DFT results

Calculations on a (001) slab of HgAs₂ (mercury arsenide) [C2/m] with r2SCAN+D4 yield a surface energy of 0.24 J m-2. Calculations on a (010) slab of Fe₂P₃O₁₀ [P2₁/m] with r2SCAN+U yield a surface energy of 0.75 J m-2. With r2SCAN, we obtain for the (101) surface of TaNi3Pt4 [I4/mmm] (ending in half a plane of Ni over Pt, Ni, Pt and Ta) a surface energy of 2.46 J m-2. With r2SCAN+D4, we obtain for a (101̄2) slab of W₂Si₃As₃SeS₃ [P6̄] (remark: may be polar) a surface energy of 0.94 J m-2. Calculations on a (001) slab of AgCu₂SbS₄ [I4̄2m] (terminated by half a plane of Cu over 2 S) with r2SCAN yield a surface energy of 0.34 J m-2. Calculations on a (101) slab of CsAl(NH₂)₄ [P4/n] (terminated by H (out of 3 H) over 2 H (out of NH₂), N, N (out of NH₂), 2 H (out of 3 H) and H) with r2SCAN+rVV10 yield a surface energy of 0.21 J m-2. Calculations on a (112) slab of intermetallic Y₂Ga₇ [C2/m] with r2SCAN yield a surface energy of 0.91 J m-2. With PBEsol, we obtain for a (111) slab of α′-Ag₃In (7.2 Å thick) a surface energy of 0.83 J m-2. With r2SCAN, we obtain for the (310) surface of Pd7Te3 [C2/m] (remark: perhaps lowered by a distortion) a surface energy of 0.49 J m-2. With r2SCAN, we obtain for a (010) slab of intermetallic Ca₃Zn₈ [Immm] (terminated by Ca₃Zn₈ over Ca₃Zn₈) a surface energy of 1.00 J m-2. Calculations on the (110) surface of Cd2Ti3O8 [C2/m] with r2SCAN yield a surface energy of 0.95 J m-2. With LAK, we obtain for a (010) slab of wurtzite-derived orthorhombic zinc tin nitride [Pna2₁] (10.1 Å thick) (remark: doubtful: it includes the strain energy of another functional's geometry) a surface energy of 1.62 J m-2. Calculations on a (101) slab of AgBiF₄ (silver bismuth fluoride) [I4₁/amd] (terminated by half a plane of F over Ag) with r2SCAN yield a surface energy of 0.42 J m-2. Calculations on a (110) slab of LiZn₂InTe₄ (lithium zinc indium telluride) [I4̄2m] with r2SCAN+rVV10 yield a surface energy of 0.43 J m-2. Calculations on a (100) slab of RuAsTe [P2₁/c] (terminated by Te over Ru) with r2SCAN yield a surface energy of 0.87 J m-2. With r2SCAN, we obtain for a (110) slab of yttrium borate (YBO₃) [Cmcm] a surface energy of 0.80 J m-2.